DFT results

1. Pb2HgI6 (lead mercury iodide) in P3m1: PBE+D3(BJ) unit cell volume (Z = 1) 356.3 Å³